First-principles data

Ge$_{3}$Se$_{2}$Te (space group No. 156), P dopant on a Se site (PSe) (site 2 of 2), 1 in every 8 substituted
functional: DFT-HSE06
computed largest energy gap near the Fermi level: 0.231 eV
computed E$_{LUMO}$ − E$_{HOMO}$: 0.000 eV

cerium yttrium plutonium selenide CeY$_{2}$PuSe$_{4}$ (space group No. 10)
functional: DFT-HSE06
computed energy band gap: 0.00 eV

thallium cobalt chloride TlCoCl$_{3}$ (space group No. 194), -2.4% equibiaxial strain in (10$\bar{1}$0)
functional: DFT-r2SCAN
remark: doubtful: the cells may be in different spin or electronic states, so their differences needn't come from the stated change
wavenumber of the lowest-lying optical phonon at the Brillouin zone centre (negative if imaginary): -289.8 1/cm

VPtGa (space group Cmmm)
functional: DFT-r2SCAN
bare Drude plasma energy: 4.68 eV
smallest principal value of unscreened ħω_p: 3.18 eV
lowest-energy plasmon: 17.72 eV
solar energy absorption of an opaque layer: 45 %
fraction of daylight transmitted by a 10-nm-thick film: 22 %
width of the photon-energy range with hyperbolic dispersion: 0.00 eV

strontium calcium niobium oxide SrCaNb$_{2}$O$_{6}$ (space group No. 121)
functional: DFT-r2SCAN
DOS near E$_{F}$ (about ±0.2 eV): 0.282 states/eV per atom

Hf2AuZn6 (space group P-3m1)
functional: DFT-r2SCAN
average QTAIM charge of Hf: 1.40 e
average QTAIM charge of Au: -1.23 e
average QTAIM charge of Zn: -0.26 e

wurtzite AlN (space group No. 186), pair made of a missing N atom and an O dopant on a N site (VN–ON)
functional: DFT-HSE06
remark: O_N–v_N(+4) may not be converged
E$_{bind}$ (O$_{N}^{+}$ + v$_{N}^{3+}$ -> (O$_{N}$-v$_{N}$)$^{4+}$, positive if bound): -1.34 eV

L12 Pd3Au (space group Pm-3m)
functional: DFT-r2SCAN
Pd–Au nearest-neighbor distance: 2.80 Å
d$_{NN}$(Pd–Pd): 2.80 Å

Li2PuF8 (space group I4/mmm)
functional: r2SCAN+U
per-atom electron population of the occupied Pu(6d) states: 1.2
mean energy of the filled plutonium 6d states measured from the valence band edge: -3.38 eV
per-atom electron population of the occupied Pu(5f) states: 4.4
mean energy of the filled plutonium 5f states measured from the valence band edge: -1.79 eV
per-atom electron population of the occupied F(2p) states: 5.4
mean energy of the filled fluorine 2p states measured from the valence band edge: -1.91 eV

NiMnP$_{2}$O$_{7}$ (space group No. 5)
functional: r2SCAN+U
bulk modulus divided by modulus of rigidity: 2.38
longitudinal elastic wave velocity (v$_{l}$): 7.35 km/s
shear-wave speed c$_{s}$: 3.81 km/s
mean sound velocity v$_{m}$: 4.27 km/s
T$_{D}$: 572 K
κ$_{L}$,min: 1.7 W m⁻¹ K⁻¹

a-Hf₀.₉Ge₀.₀₅Te₀.₀₅Ox
functional: r2SCAN+rVV10
remark: a learned potential made the glass
mean Born charge of Ge: 3.70 e
mean Born charge of Hf: 5.01 e
mean Born charge of O: -2.47 e
mean Born charge of Te: 4.64 e

Rb$_{2}$SrP$_{4}$O$_{12}$ (space group No. 82)
functional: DFT-HSE06
computed minimum direct band gap: 7.63 eV
bandgap calculated with spin–orbit coupling (SOC): 7.56 eV

Na(110)/MgO(110)
functional: r2SCAN+rVV10
remark: this method failed a lab check: a work of adhesion's change between two substrates
reversible work per unit area to separate the interface into two free surfaces: 1.23 J/m²
work of adhesion W$_{ad}$ (at most 2γ_metal): 0.53 J/m²
contact angle (CA): 0 °

Y4AuC2Bi (space group P-6m2)
functional: DFT-r2SCAN
E$_{f}$: -0.68 eV atom⁻¹

V-Pd-Au compound V$_{2}$Pd$_{4}$Au (space group No. 12), double counting: fixed, bands: r2scan, kelvin: 600
functional: r2SCAN+DMFT at 600 K with a fixed double counting, paramagnetic
gap in the paramagnetic DMFT spectral function: 0.0 eV
largest long-lived local moment of the paramagnet along a single axis from dynamical mean-field theory: 1.14 μ_B
largest unscreened (instantaneous) local moment along one axis within DMFT: 2.22 μ_B

zirconium oxide Zr$_{2}$O (space group No. 194)
functional: DFT-r2SCAN
theoretical density: 6.76 g/cm^3
energy relative to the most stable decomposition products: 228 meV atom⁻¹
cohesive energy of the solid: 6.50 eV atom⁻¹
Fermi-level density of states: 0.38 per eV per atom